DFT results

hexagonal GaAuU [P63/mmc, no. 194] was studied in GGA-PBEsol (remark: other calculations of this phase find no net moment), where its net moment equals 2.75 μB/formula unit.

trigonal CrTi2N3 [P-3m1, no. 164] was studied in GGA-PBEsol (remark: another spin order may be lower), where its net moment equals 1.95 μB/formula unit.